DFT results

Within DFT-r2SCAN, the (10-14) surface of Zr2CN in R-3m (slab: large) is found to have an adsorption energy of NH3 by r2SCAN of -0.76 eV.